r²SCAN predicts that orthorhombic In1 Zn1 Zr1 (Cmmm) (remark: metallic, and in good metals electrons carry most of the heat) has a bulk modulus divided by modulus of rigidity of 1.62, a longitudinal sound velocity of 4.85 km/s, a shear sound velocity of 2.82 km/s, an average acoustic velocity of 3.13 km/s, a Debye temperature θD of 346 K and a κL,min of 0.80 W/(m K).

r2SCAN+SOC predicts that holes in Nd2O2Te (I4/mmm) has a Seebeck coefficient (1e+18 cm⁻³ doping, 900 K) of 762 uV/K, a Seebeck coefficient (1e+19 cm⁻³ doping, 900 K) of 564 uV/K, a Seebeck coefficient (1e+20 cm⁻³ doping, 900 K) of 366 uV/K and a Seebeck coefficient (1e+21 cm⁻³ doping, 900 K) of 171 uV/K.

r2SCAN+rVV10 gives Pnnm CuSe2(101) on Fd-3m Ge(100) (remark: this method failed a lab check: work of separation) a work of separation of 1.18 J/m2.

r²SCAN gives the (211) face of tetragonal Pt8 Zr1 (I4/mmm) an E_vac − EF of 4.99 eV.

r²SCAN gives the (111) surface of Sc4Ru7Ge6 (Im-3m) a surface energy σ of 1.69 J/m2.

HSE06 gives monoclinic Cr1 Li3 Mn2 O6 (C2/m) a size of the largest magnetic moment inside any manganese atomic sphere of 3.28 μB and a size of the largest magnetic moment inside any chromium atomic sphere of 2.42 μB.

r2SCAN+rVV10 gives Al2SbP (I-42d) (at 300 K) a 50% thermal conductivity accumulation frequency at 100 nm grain size of 74 1/cm and a 90% thermal conductivity accumulation frequency at 100 nm grain size of 186 1/cm.

HSE06+SOC gives free holes in tetragonal actinium oxybromide (P4/nmm) a Seebeck coefficient (1e+18 cm⁻³ doping, 900 K) of 740 uV/K, a Seebeck coefficient (1e+19 cm⁻³ doping, 900 K) of 543 uV/K, a Seebeck coefficient (1e+20 cm⁻³ doping, 900 K) of 350 uV/K and a Seebeck coefficient (1e+21 cm⁻³ doping, 900 K) of 181 uV/K.

r²SCAN gives Mg2Rh3In3 (Immm) an absorptive part of the interband relative permittivity at 3 eV of 9.8 and an absorptive part of the interband relative permittivity at 5 eV of 8.3.

r2SCAN+U predicts that triclinic Fe1 O6 Sc2 Ti1 (P1) has a net spin moment of 0.00 μB/atom.

r2SCAN+rVV10 predicts that AgAuBr3 (P-1) has an average Bader volume of Ag of 19.5 Å^3, an average Bader volume of Au of 22.3 Å^3 and an average Bader volume of Br of 31.3 Å^3.

r²SCAN predicts that trigonal Al3 O13 Sb1 Si1 Ti2 (P3) has a theoretical band gap Eg of 2.85 eV.

r²SCAN gives the (111) face of A15 V₃Pt (Pm3̄n) an E_vac − EF of 4.06 eV.

r2SCAN+rVV10 gives Sb4Te3 (R-3m) a theoretical electronic band gap Eg with SOC included of 0.05 eV.

r2SCAN with HSE06 band edges gives V_Hf in orthorhombic Cu1 Hf1 S4 Sc1 (Imma) (remark: further charges may be stable) a transition level (0/4-) above Ev of 0.55 eV and a transition level (0/4-) below Ec of 0.35 eV.

r2SCAN+rVV10 gives Tl2GaSnSe4 (C2) a theoretical electronic band gap Eg with SOC included of 0.00 eV.

PBEsol gives tetragonal Ag6 Al1 Mg1 (P4/mmm) a V/N of 16.6 Å³/atom.

PBEsol on HSE06 bands+SOC predicts that trigonal Hf1 S4 Sn1 (P3m1) has a direction-averaged μe at 300 K of 27.68 cm²/Vs, an electron mobility (⊥ c, 300 K) of 40.56 cm²/Vs, a μn (∥ c, T = 300 K) of 1.922 cm²/Vs, a μn (∥ strain plane, avg., 300 K) of 40.56 cm²/Vs, an electron mobility perpendicular to the strained plane at 300 K of 1.922 cm²/Vs and an isotropically averaged hole mobility (T = 300 K) of 26.06 cm²/Vs.

Boltzmann equation in PET-MAD, on a structure that the potential relaxed and DFT didn't gives orthorhombic MgSiN2 (Pna21) (temperature: 300, grain: 1000) a relative coherence contribution to the lattice thermal conductivity at 300 K (BTE, machine-learned potential) of 0.66 %, a MLIP-BTE ratio of four-phonon to total scattering for heat-conducting modes at T = 300 K of 2.2 %, a phonon mean free path at 50% cumulative lattice thermal conductivity at 300 K (BTE, machine-learning potential) of 189.0 nm, a BTE-calculated a-axis lattice thermal conductivity κL at T = 300 K using a machine learning potential (MLP) of 47.49 W/(m K), a bb component of the lattice thermal conductivity tensor at 300 K (BTE with MLIP force constants) of 51.35 W/(m K) and a phonon thermal conductivity along the c axis at 300 K from the BTE with an ML potential of 51.77 W/(m K). Experimentally, MgSiN2 (Pna21) has a thermal conductivity of 23 W/(m K) (ceramic, 300 K) and a thermal conductivity of 21.9 W/(m K) (ceramic).

r2SCAN+rVV10 gives monoclinic C₁₂H₁₄O₆ (P2₁/c) a mean Bader charge on carbon atoms of 0.45 e, a mean Bader charge on hydrogen atoms of 0.13 e and a mean Bader charge on oxygen atoms of -1.20 e.

r2SCAN+rVV10 and r2SCAN gives wurtzite cuprous iodide (P6₃mc) an elastic modulus c11 of 68.3 GPa, an elastic modulus c12 of 39.1 GPa, an elastic modulus c13 of 31.7 GPa, an elastic modulus c33 of 85.5 GPa and an elastic modulus c44 of 12.7 GPa.

isotropic Eliashberg theory in r2SCAN predicts that Y4Se3S (P4/mmm) (spin-orbit: if heavy) has an isotropic Migdal–Eliashberg critical temperature of 6.1 K.

r²SCAN predicts that orthorhombic Au1 Pt1 Sr3 (Cmmm) has an energy width ΔE of the hyperbolic window of 0.00 eV and a mean interband ε″ (800–2500 nm) of 27.

r²SCAN predicts that monoclinic Ba2 Ga2 In1 (C2/c) has a reflectance (λ = 450 nm) of 49 %, a reflectance (λ = 550 nm) of 53 %, a reflectance (λ = 633 nm) of 54 % and a reflectance (λ = 650 nm) of 54 %.